Calculated properties

We ran r2SCAN meta-GGA on LaNiSn₃ (Cmmm, No. 65) and found that its ΔE_hull is 0.0 meV/atom, its cohesive energy of the solid is 4.26 eV atom⁻¹, its DOS(EF) is 0.31 per eV per atom, its bare linear specific-heat coefficient γb is 3.65 mJ/(mol K²), its density is 7.53 g cm⁻³ and its formation energy per atom including spin-orbit coupling is -0.586 eV atom⁻¹.
We ran r2SCAN+U on NaWO3 (Pm-3m) and found that its ΔE_hull is 23 meV/atom, its DOS(EF) is 0.17 per eV per atom, its bare linear specific-heat coefficient γb is 2.00 mJ/(mol K²), its density is 7.21 g cm⁻³ and its total DOS at the Fermi energy calculated with SOC is 0.19 per eV per atom.
When ScNiPdPt (Pmmm) is calculated with r2SCAN meta-GGA, the ΔE_hull is 21 meV/atom, the cohesive energy of the solid is 5.42 eV atom⁻¹, the DOS(EF) is 0.72 per eV per atom, the bare linear specific-heat coefficient γb is 6.84 mJ/(mol K²), the density is 11.44 g cm⁻³ and the formation energy per atom including spin-orbit coupling is -0.796 eV atom⁻¹.
We ran r2SCAN meta-GGA on Ta3NbZn8 (P3m1) and found that its ΔE_hull is 1 meV/atom, its cohesive energy of the solid is 3.68 eV atom⁻¹, its DOS(EF) is 0.32 per eV per atom, its bare linear specific-heat coefficient γb is 9.1 mJ/(mol K²), its density is 10.99 g cm⁻³ and its formation energy per atom including spin-orbit coupling is -0.175 eV atom⁻¹.
We ran r2SCAN meta-GGA on TaVRuGa (F-43m, No. 216) and found that its ΔE_hull is 11 meV/atom, its cohesive energy of the solid is 5.90 eV atom⁻¹, its DOS(EF) is 0.11 per eV per atom, its bare linear specific-heat coefficient γb is 1.00 mJ/(mol K²), its density is 11.21 g cm⁻³ and its formation energy per atom including spin-orbit coupling is -0.462 eV atom⁻¹.
When W₂MoTe₄S₂ (P3m1, No. 156) is calculated with r2SCAN+rVV10, the ΔE_hull is 102 meV/atom, the cohesive energy of the solid is 4.67 eV atom⁻¹, the DOS(EF) is 0.06 per eV per atom, the bare linear specific-heat coefficient γb is 1.17 mJ/(mol K²), the density is 8.14 g cm⁻³ and the formation energy per atom including spin-orbit coupling is -0.323 eV atom⁻¹.
We ran r2SCAN meta-GGA on TiFeAl (Pnma) and found that its ΔE_hull is 71 meV/atom, its cohesive energy of the solid is 4.61 eV atom⁻¹, its DOS(EF) is 0.44 per eV per atom, its bare linear specific-heat coefficient γb is 3.15 mJ/(mol K²) and its density is 5.11 g cm⁻³.
When BaRh₂AsP (I4mm, No. 107) is calculated with r2SCAN meta-GGA, the ΔE_hull is 2 meV/atom, the cohesive energy of the solid is 4.86 eV atom⁻¹, the DOS(EF) is 0.67 per eV per atom, the bare linear specific-heat coefficient γb is 7.85 mJ/(mol K²) and the density is 7.23 g cm⁻³.
Experiment gives Co2N (Pnnm) a density of 7.66 g/cm³ (X-ray density). We ran r2SCAN meta-GGA on dicobalt nitride (Co₂N) (P-31m, No. 162) and found that its ΔE_hull is 208 meV/atom, its cohesive energy of the solid is 4.54 eV atom⁻¹, its DOS(EF) is 0.90 per eV per atom, its bare linear specific-heat coefficient γb is 6.39 mJ/(mol K²) and its density is 8.08 g cm⁻³.
When EuNiSbH (P3m1, No. 156) is calculated with r2SCAN meta-GGA, the ΔE_hull is 0.0 meV/atom, the cohesive energy of the solid is 3.64 eV atom⁻¹, the DOS(EF) is 0.72 per eV per atom, the bare linear specific-heat coefficient γb is 6.80 mJ/(mol K²), the density is 7.71 g cm⁻³ and the formation energy per atom including spin-orbit coupling is -0.715 eV atom⁻¹.
When Mg₉AgIn₂ (P4/mmm, No. 123) is calculated with r2SCAN meta-GGA, the ΔE_hull is 24 meV/atom, the cohesive energy of the solid is 2.02 eV atom⁻¹, the DOS(EF) is 0.39 per eV per atom, the bare linear specific-heat coefficient γb is 11.0 mJ/(mol K²) and the density is 3.59 g cm⁻³.
When V₅Fe₄Zn (P4/mmm, No. 123) is calculated with r2SCAN meta-GGA, the ΔE_hull is 68 meV/atom, the cohesive energy of the solid is 4.39 eV atom⁻¹, the DOS(EF) is 0.46 per eV per atom, the bare linear specific-heat coefficient γb is 10.8 mJ/(mol K²) and the density is 6.85 g cm⁻³.
We ran r2SCAN meta-GGA on Mg₂IrGa₃ (R-3m, No. 166) and found that its ΔE_hull is 72 meV/atom, its cohesive energy of the solid is 3.53 eV atom⁻¹, its DOS(EF) is 0.35 per eV per atom, its bare linear specific-heat coefficient γb is 4.92 mJ/(mol K²), its density is 7.60 g cm⁻³ and its formation energy per atom including spin-orbit coupling is -0.344 eV atom⁻¹.
We ran r2SCAN meta-GGA on Co₃Ni₄ (I4/mmm, No. 139) and found that its ΔE_hull is 19 meV/atom, its cohesive energy of the solid is 4.69 eV atom⁻¹, its DOS(EF) is 0.88 per eV per atom, its bare linear specific-heat coefficient γb is 14.56 mJ/(mol K²) and its density is 9.22 g cm⁻³.
We ran r2SCAN meta-GGA on YRh₃Zn₂ (P6/mmm, No. 191) and found that its ΔE_hull is 74 meV/atom, its cohesive energy of the solid is 4.43 eV atom⁻¹, its DOS(EF) is 0.57 per eV per atom, its bare linear specific-heat coefficient γb is 8.10 mJ/(mol K²) and its density is 8.83 g cm⁻³.
When IrSi₂ (Fm-3m, No. 225) is calculated with r2SCAN meta-GGA, the ΔE_hull is 58 meV/atom, the cohesive energy of the solid is 6.02 eV atom⁻¹, the DOS(EF) is 0.31 per eV per atom, the bare linear specific-heat coefficient γb is 2.16 mJ/(mol K²), the density is 9.02 g cm⁻³ and the formation energy per atom including spin-orbit coupling is -0.532 eV atom⁻¹.
When Na₂AcOsO₆ (P2₁/c, No. 14) is calculated with r2SCAN meta-GGA, the ΔE_hull is 63 meV/atom, the cohesive energy of the solid is 5.06 eV atom⁻¹, the DOS(EF) is 0.32 per eV per atom, the bare linear specific-heat coefficient γb is 7.6 mJ/(mol K²), the density is 6.69 g cm⁻³ and the formation energy per atom including spin-orbit coupling is -1.976 eV atom⁻¹.
We ran r2SCAN meta-GGA on Tm₂Os₃Ga₁₀ (P4/mbm, No. 127) (remark: 4f levels left out) and found that its ΔE_hull is 0.0 meV/atom, its DOS(EF) is 0.18 per eV per atom, its bare linear specific-heat coefficient γb is 6.5 mJ/(mol K²), its density is 10.87 g cm⁻³ and its formation energy per atom including spin-orbit coupling is -0.487 eV atom⁻¹.
When TiPd₄Al₅ (P4/mmm, No. 123) is calculated with r2SCAN meta-GGA, the ΔE_hull is 33 meV/atom, the cohesive energy of the solid is 4.71 eV atom⁻¹, the DOS(EF) is 0.34 per eV per atom, the bare linear specific-heat coefficient γb is 8.1 mJ/(mol K²) and the density is 6.92 g cm⁻³.
We ran r2SCAN meta-GGA on YCu9Ag2 (R-3m) and found that its ΔE_hull is 30 meV/atom, its cohesive energy of the solid is 3.82 eV atom⁻¹, its DOS(EF) is 0.40 per eV per atom, its bare linear specific-heat coefficient γb is 11.2 mJ/(mol K²) and its density is 8.70 g cm⁻³.
We ran r2SCAN+rVV10 on Ta2IrSe6 (C2/m) and found that its ΔE_hull is 76 meV/atom, its cohesive energy of the solid is 5.23 eV atom⁻¹, its DOS(EF) is 0.17 per eV per atom, its bare linear specific-heat coefficient γb is 3.60 mJ/(mol K²), its density is 8.49 g cm⁻³ and its formation energy per atom including spin-orbit coupling is -0.729 eV atom⁻¹.
We ran r2SCAN+rVV10 on Ca₂LaInTe₄ (P2/m, No. 10) and found that its ΔE_hull is 100 meV/atom, its cohesive energy of the solid is 4.19 eV atom⁻¹, its DOS(EF) is 0.04 per eV per atom, its bare linear specific-heat coefficient γb is 0.64 mJ/(mol K²), its density is 5.17 g cm⁻³ and its formation energy per atom including spin-orbit coupling is -1.520 eV atom⁻¹.
When Nb₇As₄ (C2/m, No. 12) is calculated with r2SCAN meta-GGA, the ΔE_hull is 8 meV/atom, the cohesive energy of the solid is 5.80 eV atom⁻¹, the DOS(EF) is 0.54 per eV per atom, the bare linear specific-heat coefficient γb is 14.0 mJ/(mol K²) and the density is 8.41 g cm⁻³.
When YPd₆Sb (P4/mmm, No. 123) is calculated with r2SCAN meta-GGA, the ΔE_hull is 46 meV/atom, the cohesive energy of the solid is 4.52 eV atom⁻¹, the DOS(EF) is 0.41 per eV per atom, the bare linear specific-heat coefficient γb is 7.76 mJ/(mol K²), the density is 10.58 g cm⁻³ and the formation energy per atom including spin-orbit coupling is -0.602 eV atom⁻¹.
When CdH₂I₅ (P1, No. 1) is calculated with r2SCAN+rVV10, the ΔE_hull is 118 meV/atom, the cohesive energy of the solid is 1.81 eV atom⁻¹, the DOS(EF) is 0.07 per eV per atom, the bare linear specific-heat coefficient γb is 1.28 mJ/(mol K²), the density is 4.02 g cm⁻³ and the formation energy per atom including spin-orbit coupling is -0.141 eV atom⁻¹.
We ran r2SCAN meta-GGA on CoNiAl₂ (P4/mmm, No. 123) and found that its ΔE_hull is 0.0 meV/atom, its cohesive energy of the solid is 4.75 eV atom⁻¹, its DOS(EF) is 0.33 per eV per atom, its bare linear specific-heat coefficient γb is 3.12 mJ/(mol K²) and its density is 6.14 g cm⁻³.
When LiV₂Se₄ (C2/m, No. 12) is calculated with r2SCAN meta-GGA, the ΔE_hull is 28 meV/atom, the cohesive energy of the solid is 4.02 eV atom⁻¹, the DOS(EF) is 0.41 per eV per atom, the bare linear specific-heat coefficient γb is 6.79 mJ/(mol K²) and the density is 4.97 g cm⁻³.
We ran r2SCAN meta-GGA on NiPdAuSn (F-43m, No. 216) and found that its ΔE_hull is 96 meV/atom, its cohesive energy of the solid is 4.03 eV atom⁻¹, its DOS(EF) is 0.44 per eV per atom, its bare linear specific-heat coefficient γb is 4.12 mJ/(mol K²), its density is 12.68 g cm⁻³ and its formation energy per atom including spin-orbit coupling is -0.170 eV atom⁻¹.
When La4Sb2O (P21/m) is calculated with r2SCAN+rVV10, the ΔE_hull is 102 meV/atom, the cohesive energy of the solid is 5.34 eV atom⁻¹, the DOS(EF) is 0.59 per eV per atom, the bare linear specific-heat coefficient γb is 9.80 mJ/(mol K²), the density is 6.41 g cm⁻³ and the formation energy per atom including spin-orbit coupling is -1.723 eV atom⁻¹.
When Sc₁₁Rh₄In₉ (Cmmm, No. 65) is calculated with r2SCAN meta-GGA, the ΔE_hull is 0.0 meV/atom, the cohesive energy of the solid is 4.41 eV atom⁻¹, the DOS(EF) is 0.44 per eV per atom, the bare linear specific-heat coefficient γb is 25.0 mJ/(mol K²) and the density is 6.50 g cm⁻³.
We ran r2SCAN meta-GGA on Ba₂Au₃Ga₄Sb (P-4m2, No. 115) and found that its ΔE_hull is 67 meV/atom, its cohesive energy of the solid is 3.43 eV atom⁻¹, its DOS(EF) is 0.33 per eV per atom, its bare linear specific-heat coefficient γb is 7.8 mJ/(mol K²), its density is 8.88 g cm⁻³ and its formation energy per atom including spin-orbit coupling is -0.619 eV atom⁻¹.
When PdPtGa (Pnma, No. 62) is calculated with r2SCAN meta-GGA, the ΔE_hull is 0.0 meV/atom, the cohesive energy of the solid is 4.85 eV atom⁻¹, the DOS(EF) is 0.41 per eV per atom, the bare linear specific-heat coefficient γb is 2.94 mJ/(mol K²), the density is 13.89 g cm⁻³ and the formation energy per atom including spin-orbit coupling is -0.618 eV atom⁻¹.